| Compound | Symmetry | Method | Result |
|---|---|---|---|
| HfZrAu2Al2 | Amm2 | mBEEF | unit cell volume (12 atoms) 216.6 Å³ |
| MgLa2Y | P4mm | MACE-MPA-0 (machine-learned potential) | unit cell volume 130.4 Å³; number of formula units Z 1 |
| TaWS2Se2 | P-6m2 | vdW-DF-cx | unit cell volume (6 atoms) 118.2 Å³ |
| ZnSb2Te | R3m | DFT-HSE06 | unit cell volume (hexagonal axes) 380.5 Å³; number of formula units Z 3; volume per atom 31.71 Å³ |
| strontium hexafluoroplumbate (SrPbF6) | R-3 | DFT-PBEsol | unit cell volume (hexagonal axes, 24 atoms) 324.8 Å³ |
| KHg2InSe4 | I222 | DFT-PBEsol | unit cell volume 481.3 Å³; number of atoms in the cell 16 |
| Zr3NbRu4 | Pmmm | DFT-r2SCAN | unit cell volume (8 atoms) 135.0 Å³ |
| KCeCdSe3 | Cmcm | r2SCAN+rVV10 | unit cell volume 716.6 Å³; number of formula units Z 4; volume per atom 29.86 Å³ |
| Cs2PtAs2 | Cmcm | MACE-MPA-0 (machine-learned potential) | unit cell volume (20 atoms) 723.9 Å³ |
| Sr2CdI6 | C2/m | rVV10 | unit cell volume 761.2 Å³; number of atoms in the cell 18 |
| Bi4Te3S3 | Cm | rev-vdW-DF2 | unit cell volume 617.0 Å³; number of atoms in the cell 20 |
| C18H10F2N2O4 | P2_1/c | r2SCAN+D3(BJ) | unit cell volume 690.4 Å³; number of formula units Z 2 |
| Ba2LaNbO6 | R-3 | DFT-PBEsol | unit cell volume (hexagonal axes) 474.9 Å³; number of formula units Z 3 |
| ScInBiO2 | I4mm | DFT-HSE06 | unit cell volume 182.7 Å³; number of atoms in the cell 10; volume per atom 18.27 Å³ |
| Bi3TeO7 | C222_1 | DFT-r2SCAN | unit cell volume (Z = 4) 674.1 Å³ |
| pyrite-type Ir3Te8 | R-3 | r2SCAN+rVV10 | unit cell volume (hexagonal axes) 807.5 Å³; number of formula units Z 3; volume per atom 24.47 Å³ |
| CuAlSn2 | P2_1 | DFT-r2SCAN | unit cell volume (80 atoms) 1944 Å³ |
| BaCuSb | P6_3/mmc | r2SCAN+rVV10 | unit cell volume (6 atoms) 172.2 Å³ |
| boron nitride (BN) | P6_3/mmc | GFN1-xTB (tight binding) | unit cell volume 22.57 Å³; number of atoms in the cell 4; volume per atom 5.642 Å³ |
| RbCd2BO3F2 | R32 | SevenNet-l3i5 (machine-learned potential) | unit cell volume (hexagonal axes, 27 atoms) 582.2 Å³ |
| DyNi4As2 | P4_2/mnm | DFT-r2SCAN | unit cell volume 193.3 Å³; number of atoms in the cell 14 |
| RbRh2As2 | I4/mmm | DFT-r2SCAN | unit cell volume 226.2 Å³; number of atoms in the cell 10 |
| Al2PAs | F-43m | DFT-PBEsol | unit cell volume 1386 Å³; number of formula units Z 16 |
| Zn2MnPI3 | Pmm2 | DFT-r2SCAN | unit cell volume (14 atoms) 428.5 Å³ |